Calculations on LiPmSmZn in P4mm with r2SCAN yield a cell volume per atom of 25.8 Å³ per atom. Calculations on tetragonal Fe5Co3Ni2 in P4/mmm, no. 123 with r2SCAN yield a cell volume per atom of 11.4 Å³ per atom. With r2SCAN+rVV10, we obtain for C12H14N2 in P21 a cell volume per atom of 8.8 Å³ per atom. With r2SCAN+D4, we obtain for Cd3Be5S4Se4 in P3m1 (at 8 GPa) a cell volume per atom of 17.6 Å³ per atom.